formula & space group & system & functional & Sommerfeld coefficient γ [mJ/(mol K²)] \\
\hline
CrRu$_{3}$(001) slab & Pmmn, orthorhombic & 4.6 Å slab & PBEsol+DMFT & 15.224 \\
Cd$_{2}$LaRh & Cmcm, orthorhombic & - & PBEsol+DMFT & 5.768 \\
Ta$_{2}$TiVN$_{4}$ & P4mm, tetragonal & - & PBEsol+DMFT & 13.328 \\
NiCo$_{2}$CuSn$_{4}$ & C2/m, monoclinic & - & PBEsol+DMFT & 15.184 \\
PdPtZn$_{2}$O$_{4}$ & R$\bar{3}$m, rhombohedral & 1/1 SL & PBEsol+DMFT & 9.760 \\
ScNbGa & P4/nmm, tetragonal & - & PBEsol+DMFT & 4.041 \\
CoNiV2As4 & P-3m1 & - & PBEsol+DMFT & 15.192 \\
Ru$_{2}$Ir$_{2}$CuAl$_{3}$ & R$\bar{3}$m, rhombohedral & - & PBEsol+DMFT & 16.864 \\
MoNi$_{2}$P$_{2}$ & P$\bar{3}$m1, trigonal & - & PBEsol+DMFT & 2.025 \\
Ni$_{4}$Ag$_{3}$ & I4/mmm, tetragonal & - & PBEsol+DMFT & 85.19 \\
Rh$_{2}$Pd$_{3}$(0001) slab & R$\bar{3}$m, rhombohedral & 11.1 Å slab & PBEsol+DMFT & 37.885 \\
Sr2NiO4 & I4/mmm & - & PBEsol+DMFT & 2.478 \\